Calculated properties

inverse spinel Fe2NiO4 in Imma by r²SCAN+U -> VBM offset between the two spin channels 0.65 eV, opposite-spin CBM relative to the overall CBM 0.67 eV
Zn4OS3 in P-43m by DFT (r2SCAN) -> electric field gradient V_zz at Zn -1.02 ×10²¹ V/m², zinc electric field gradient (EFG) asymmetry parameter 0.00, modulus of the zinc nuclear quadrupole coupling e²Qq/h 3.02 MHz, highest ν_NQR(Zn) 0.907 MHz, electric field gradient V_zz at O 0.00 ×10²¹ V/m², electric field gradient V_zz at S -5.42 ×10²¹ V/m²
B2 AlRu in Pm-3m, at a temperature of 600 K by DFT (r2SCAN) -> wavenumber below which vibrational modes carry 50% of the heat current 91 cm⁻¹, wavenumber below which vibrational modes carry 90% of the heat current 141 cm⁻¹
Sc-Co-Pt compound Sc2CoPt in P4/mmm by DFT (r2SCAN) -> unscreened Drude plasma energy 5.61 eV, smallest principal value of unscreened ħω_p 4.84 eV, ħω of the lowest plasmon 12.84 eV, localized surface plasmon resonance quality factor −ε_1/ε_2 at 633 nm 0.03, total solar absorptance of an opaque surface 45 %, visible light transmittance of a 10 nm film 37 %